Simulation summary

compound & space group & method & result \\
\hline
RbAu3Ga4 & P4/mmm & r²SCAN+rVV10 & cell volume V 171.6 Å³; number of atoms in the cell 8; volume per atom 21.45 Å³ \\
BiSi4N7 & F-43m & r²SCAN & conventional cell volume (Z = 4) 572.6 Å³ \\